{"compound": "CsGdCdTe₃", "space_group": "Cmcm", "system": "evaluated at temperature T = 300 K", "method": "r²SCAN+rVV10", "median group velocity of heat-carrying phonons along the direction of lowest thermal conductivity [km/s]": 0.72, "τ_median of heat carriers along the axis of smallest κ [ps]": 15}
{"compound": "ZrNBr", "space_group": "R-3m", "system": "at 300 K", "method": "r²SCAN+rVV10", "median group velocity of heat-carrying phonons along the direction of lowest thermal conductivity [km/s]": 1.6, "τ_median of heat carriers along the axis of smallest κ [ps]": 79}
{"compound": "Cs₂Nb₃O₅Cl₇", "space_group": "C2/c", "system": "evaluated at temperature T = 300 K", "method": "r²SCAN+rVV10", "median group velocity of heat-carrying phonons along the direction of lowest thermal conductivity [km/s]": 2.0, "τ_median of heat carriers along the axis of smallest κ [ps]": 1.2}
{"compound": "GdBi₂O₄Cl", "space_group": "P4/mmm", "system": "evaluated at temperature T = 600 K", "method": "DFT (r2SCAN)", "median group velocity of heat-carrying phonons along the direction of lowest thermal conductivity [km/s]": 0.91, "τ_median of heat carriers along the axis of smallest κ [ps]": 11}
{"compound": "Al2Te5", "space_group": "C2/m", "system": "at 600 K", "method": "r²SCAN+rVV10", "median group velocity of heat-carrying phonons along the direction of lowest thermal conductivity [km/s]": 0.84, "τ_median of heat carriers along the axis of smallest κ [ps]": 18}
{"compound": "Y₂CuZnAs₂O₂", "space_group": "P-4m2", "system": "evaluated at temperature T = 600 K", "method": "DFT (r2SCAN)", "median speed of the phonons responsible for heat conduction along the easiest heat-flow direction [km/s]": 2.2, "median lifetime of heat-carrying phonons along the direction of highest thermal conductivity [ps]": 1.1}
{"compound": "Tl₂CaO₂", "space_group": "R-3m", "system": "evaluated at temperature T = 300 K", "method": "r²SCAN+rVV10", "median group velocity of heat-carrying phonons along the direction of lowest thermal conductivity [km/s]": 1.0, "τ_median of heat carriers along the axis of smallest κ [ps]": 42}
{"compound": "CaNb2O4", "space_group": "Pbcm", "system": "at 300 K", "method": "DFT (r2SCAN)", "median speed of the phonons responsible for heat conduction along the easiest heat-flow direction [km/s]": 3.7, "median lifetime of heat-carrying phonons along the direction of highest thermal conductivity [ps]": 13}
{"compound": "Ca2Al2Se5", "space_group": "P-3m1", "system": "at 300 K", "method": "r²SCAN+rVV10", "median speed of the phonons responsible for heat conduction along the easiest heat-flow direction [km/s]": 1.7, "median lifetime of heat-carrying phonons along the direction of highest thermal conductivity [ps]": 17}
{"compound": "BaLu2O4", "space_group": "Pnma", "system": "at 300 K", "method": "DFT (r2SCAN)", "median group velocity of heat-carrying phonons along the direction of lowest thermal conductivity [km/s]": 2.1, "τ_median of heat carriers along the axis of smallest κ [ps]": 23}
{"compound": "MnPS3", "space_group": "C2/m", "system": "at 600 K", "method": "r²SCAN+rVV10", "median speed of the phonons responsible for heat conduction along the easiest heat-flow direction [km/s]": 3.0, "median lifetime of heat-carrying phonons along the direction of highest thermal conductivity [ps]": 6.2}
{"compound": "CsCr(CO₃)₂", "space_group": "R-3", "system": "evaluated at temperature T = 600 K", "method": "r²SCAN+U", "median group velocity of heat-carrying phonons along the direction of lowest thermal conductivity [km/s]": 2.1, "τ_median of heat carriers along the axis of smallest κ [ps]": 6.4}
{"compound": "Na₅Nd₄Si₄O₁₆F", "space_group": "I-4", "system": "evaluated at temperature T = 300 K", "method": "DFT (r2SCAN)", "v_median of heat-carrying phonons [km/s]": 2.4}
{"compound": "W2Te3Se", "space_group": "Pm", "system": "at 300 K", "method": "r²SCAN+rVV10", "median group velocity of heat-carrying phonons along the direction of lowest thermal conductivity [km/s]": 0.90, "τ_median of heat carriers along the axis of smallest κ [ps]": 110}
{"compound": "SrFe(PO₄)F₂", "space_group": "P2₁/c", "system": "evaluated at temperature T = 300 K", "method": "r²SCAN+U", "median group velocity of heat-carrying phonons along the direction of lowest thermal conductivity [km/s]": 1.7, "τ_median of heat carriers along the axis of smallest κ [ps]": 3.0}
{"compound": "Sc₄Te₅S", "space_group": "C2/m", "system": "evaluated at temperature T = 300 K", "method": "r²SCAN+rVV10", "median group velocity of heat-carrying phonons along the direction of lowest thermal conductivity [km/s]": 1.4, "τ_median of heat carriers along the axis of smallest κ [ps]": 24}
{"compound": "In₃AsSe₃", "space_group": "Pmn2₁", "system": "evaluated at temperature T = 300 K", "method": "r²SCAN+rVV10", "median speed of the phonons responsible for heat conduction along the easiest heat-flow direction [km/s]": 1.2, "median lifetime of heat-carrying phonons along the direction of highest thermal conductivity [ps]": 14}
{"compound": "Ba2ZnBiAs", "space_group": "P21/m", "system": "at 300 K", "method": "r²SCAN+rVV10", "median speed of the phonons responsible for heat conduction along the easiest heat-flow direction [km/s]": 1.3, "median lifetime of heat-carrying phonons along the direction of highest thermal conductivity [ps]": 11}
{"compound": "rhombohedral phosphorus", "system": "evaluated at temperature T = 600 K", "method": "r²SCAN+rVV10", "median speed of the phonons responsible for heat conduction along the easiest heat-flow direction [km/s]": 2.9, "median lifetime of heat-carrying phonons along the direction of highest thermal conductivity [ps]": 2.9}
{"compound": "AuAlTe", "space_group": "C2/m", "system": "at 600 K", "method": "r²SCAN+rVV10", "median speed of the phonons responsible for heat conduction along the easiest heat-flow direction [km/s]": 1.3, "median lifetime of heat-carrying phonons along the direction of highest thermal conductivity [ps]": 8.0}
{"compound": "KTb₂CuS₄", "space_group": "Cmcm", "system": "evaluated at temperature T = 300 K", "method": "DFT (r2SCAN)", "median group velocity of heat-carrying phonons along the direction of lowest thermal conductivity [km/s]": 1.7, "τ_median of heat carriers along the axis of smallest κ [ps]": 24}
{"compound": "MgFeP₂O₇", "space_group": "P-1", "system": "evaluated at temperature T = 300 K", "method": "r²SCAN+U", "median speed of the phonons responsible for heat conduction along the easiest heat-flow direction [km/s]": 2.6, "median lifetime of heat-carrying phonons along the direction of highest thermal conductivity [ps]": 8.8}
{"compound": "Gd₂NCl₃", "space_group": "Pbcn", "system": "evaluated at temperature T = 300 K", "method": "DFT (r2SCAN)", "median group velocity of heat-carrying phonons along the direction of lowest thermal conductivity [km/s]": 1.9, "τ_median of heat carriers along the axis of smallest κ [ps]": 8.4}
{"compound": "BaMnRhO₆", "space_group": "P312", "system": "evaluated at temperature T = 600 K", "method": "DFT (r2SCAN)", "median speed of the phonons responsible for heat conduction along the easiest heat-flow direction [km/s]": 2.0, "median lifetime of heat-carrying phonons along the direction of highest thermal conductivity [ps]": 2.4}